Calculated properties

DFT-PBEsol predicts that a neutral selenium antisite on the silicon site (SeSi) in a sheet of SiSbSe$_3$ (calculated in a cell of 30 atoms) (remark: doubtful) has an ionization energy of 5.31 eV.
DFT-r2SCAN gives ScPd2Al [P4/mmm] a width of the energy range where the principal components of Re ε differ in sign of 0.00 eV and a ⟨ε$_2$^inter⟩ (800–2500 nm) of 22.
DFT-r2SCAN gives RbCO2F [P21/m] a shear modulus of 5 GPa and a modulus of elasticity in tension of 14 GPa.
DFT-r2SCAN gives Ta$_2$VFe$_3$ intermetallic [No. 166] (remark: metallic, and in good metals electrons carry most of the heat) a K/μ of 2.27, a longitudinal wave velocity of 5.28 km/s, a S-wave velocity V$_S$ of 2.78 km/s, a v$_m$ of 3.11 km/s, a T$_D$ of 387 K and a lower limit of lattice thermal conductivity of 1.1 W/m-K.
HSE06 with spin–orbit coupling gives the yttrium nitride YN [No. 194] a relaxation-time-normalized electrical conductivity of the undoped crystal parallel to the a axis at 900 K of 8.9e-05 ×10¹⁸ per Ω m s and a c-axis electrical conductivity per relaxation time σ/τ of the undoped material at 900 K of 0.00031 ×10¹⁸ per Ω m s.
PBEsol0 gives the cesium potassium telluride Cs$_3$KTe$_2$ [No. 115] a theoretical E$_{gap}$ of 3.01 eV.
DFT-r2SCAN gives FeNi intermetallic [No. 12] a width of the energy range where the principal components of Re ε differ in sign of 0.00 eV and a ⟨ε$_2$^inter⟩ (800–2500 nm) of 28.
r2SCAN+rVV10 gives TlBiPo$_2$ [No. 166] an enthalpy of formation of -0.22 eV per atom.
PBE+D3 predicts that beta-K$_2$SO$_4$ (remark: the highest of several in any direction) has a longitudinal optical phonon frequency at the Γ point of 1148 cm^-1.
a dielectric-dependent hybrid with spin–orbit coupling predicts that the junction between PbSnO$_3$ and La$_{0.5}$Y$_{0.5}$ScO$_3$, strained to NdScO$_3$ (001) has a hole barrier from the first layer into the second layer of 0.593 eV, a theoretical band gap E$_g$ of the first layer of 3.064 eV and a theoretical band gap E$_g$ of the second layer of 6.266 eV.
DFT-r2SCAN predicts that the molybdenum oxide Mo$_3$O$_8$ [No. 65] has an enthalpy of formation of -2.08 eV per atom.
r2SCAN+rVV10 with HSE06 band edges predicts that tetragonal AlGaAs$_2$(100) [zincblende (110)] on a tetragonal CuInSe$_2$(110) substrate has a hole barrier from the film into the substrate of 0.0549 eV and an electron barrier from the substrate into the film of 1.06 eV.
r2SCAN+rVV10 predicts that BaYTe2 [No. 166] has an electric field gradient V$_{zz}$ at Te of -1.26 ×10²¹ V/m² and a (V$_{xx}$ − V$_{yy}$)/V$_{zz}$ at the Te site of 0.00.
PET-MAD-S 1.6 (machine-learned potential) gives the niobium germanide Nb$_2$Ge [No. 129] a lowest optical-branch frequency at the BZ center (negative for an imaginary mode) of 95.00 cm^-1.
r2SCAN+rVV10 gives CsLaCl4 [Pnma] an electric field gradient V$_{zz}$ at Cs of -6.21 ×10²¹ V/m², a (V$_{xx}$ − V$_{yy}$)/V$_{zz}$ at the Cs site of 0.83, an absolute value of eQV_zz/h at the cesium nucleus of 0.515 MHz, a highest nuclear quadrupole resonance frequency of cesium of 0.102 MHz, an electric field gradient V$_{zz}$ at La of 3.63 ×10²¹ V/m² and a (V$_{xx}$ − V$_{yy}$)/V$_{zz}$ at the La site of 0.81.
DFT-r2SCAN gives ZnTi4N2S [P-6m2] an enthalpy of formation of -1.44 eV per atom.